Simulation summary

Task: estimate the r²SCAN result for Mg4AuSn3 (space group P4/mmm).
Answer: plasma frequency 8.29 eV, rms band velocity at the Fermi level 12.9 ×10⁵ m/s, product of resistivity and mean free path 9.74 ×10⁻¹⁶ Ω m², ωp,min 5.97 eV, largest principal value of ωp 9.23 eV and ρλ product along the best axis 8.18 ×10⁻¹⁶ Ω m²

Task: estimate the r²SCAN result for CaIr2Si2 (space group P4/nmm).
Answer: density of states at the Fermi energy including spin-orbit interaction 0.39 per eV per atom and cohesive energy Ec including the spin-orbit interaction 5.79 eV per atom

Q: What does r²SCAN+rVV10 shifted to the HSE06 gap give for CsEr2Ag3Te5 (space group Cmcm)?
A: The static refractive index n(0) is 2.87, the high-frequency dielectric constant is 8.24, the n at 589 nm is 3.45, the Δn(λ → ∞) is 0.143, the double refraction for 589 nm light is 0.210 and the optical absorption edge at 1 μm⁻¹ (direct transitions only) is 2.12 eV.

Task: estimate the r²SCAN+rVV10 result for a-B60C10N30 (density 2.279 g/cm³) (remark: a learned potential made the glass; this method failed its lab check; its conductivities tend to be low).
Answer: κAF(300 K) 1.57 W/(m·K) and thermal diffusivity at 300 K 0.735 mm²/s

Task: estimate the r²SCAN+rVV10 result for Sr3Pd2Sb4 (space group C2/m).
Answer: C11 79.4 GPa, C12 39.2 GPa, C13 38.0 GPa, C22 131 GPa, C23 42.3 GPa and C33 87.8 GPa

Q: What does r²SCAN give for ScPd14Ga (space group P4/mmm)?
A: The σ_abs/V for a small spherical nanoparticle in water at λ = 400–700 nm is 16 μm²/μm³ and the σ_abs/V for a small spherical nanoparticle in water at λ = 700–1350 nm is 3.9 μm²/μm³.

Q: What does r²SCAN give for Li3CaMnN3 (space group R-3)?
A: The TN is 36 K and the spin-wave bandwidth is 46 meV.

Q: What does WC give for As substituting for Si in wadsleyite (Mg2SiO4) (space group Imma) (1 in 4) (remark: doubtful: it includes the strain energy of another functional's geometry)?
A: The substitution energy E_sub is 6.46 eV.

Task: estimate the r²SCAN + SOC result for hole-type charge carriers in ZrPtGe (space group Pnma) (remark: The undoped crystal's own electrons and holes change the coefficient by 10 μV/K or more up to 10²⁰ per cm³ at 300 K, up to 10²¹ at 600 K and up to 10²¹ at 900 K, and the second set's often at heavier doping and lower temperature too. Those values, of which some even have their sign reversed, hang on the overlap, and on giving electrons and holes the same relaxation time. HSE06 gives these bands no gap).
Answer: Seebeck coefficient α for a doping density of 1e+18/cm³ at 300 K -27 μV/K, Seebeck coefficient α for a doping density of 1e+19/cm³ at 300 K -25 μV/K, Seebeck coefficient α for a doping density of 1e+20/cm³ at 300 K 1 μV/K and Seebeck coefficient α for a doping density of 1e+21/cm³ at 300 K 59 μV/K

Task: estimate the r²SCAN result for Cu(BF4)F (space group C2/c).
Answer: C11 31.0 GPa, C12 15.9 GPa, C13 18.7 GPa, C22 29.8 GPa, C23 9.1 GPa and C33 83.5 GPa

Q: What does PET-MAD-S 1.6 (machine-learned potential) give for MgZnInSn (space group P3m1)?
A: The lowest zone-centre optic mode frequency (negative when imaginary) is 69.37 cm-1.

Task: estimate the r²SCAN+rVV10 result for orthorhombic Si2CN4(100) with a tetragonal MoSi2(001) overlayer (remark: this method failed a lab check: work of separation).
Answer: interfacial work of separation 1.66 J/m^2